Simulation summary

BaSrMo2O8 (space group P-3m1); HSE06; magnetic moment per atom 0.00 Bohr magnetons per atom
InN$_{5}$Sc$_{3}$Y (space group Cm), uniaxial strain ε = +2.4% along [010]; PBE; hole effective mass m$_{h}$* harmonically averaged over directions 0.561 mₑ
LiGeP (space group P63mc); rev-vdW-DF2; mass density 3.28 g cm⁻³; energy above the convex hull of competing phases 44 meV/atom
Ti2NbCN2 (space group I4mm); PBEsol; elastic modulus C$_{33}$ 595.4 GPa; elastic modulus C$_{44}$ 159.9 GPa; unscreened plasma energy averaged over polarisation directions 6.793 eV; in-plane Drude plasma frequency 7.850 eV; Drude plasma energy ħω_p along the c axis 3.896 eV; (ρλ)_avg over directions 8.164 10⁻¹⁶ Ω m²
AgBiCa (space group P6$_{3}$/mmc); r²SCAN; bulk elastic modulus 44 GPa
As$_{4}$BeMgMn$_{4}$ (space group P222); r²SCAN; mass density 4.53 g cm⁻³; energy above the convex hull of competing phases 76 meV/atom; cohesive energy (E$_{coh}$) 3.39 eV per atom
B$_{4}$UV (space group Cmmm), compare: structure; RPBE against the same structure; relative energy ΔE$_{RPBE}$ with respect to the trial's reported lower-energy structure 49 meV/atom
Cl$_{6}$Na$_{3}$V (space group P6$_{3}$/mcm); r2SCAN+rVV10 (remark: the magnetic order is undecided); magnetic moment per atom 0.00 Bohr magnetons per atom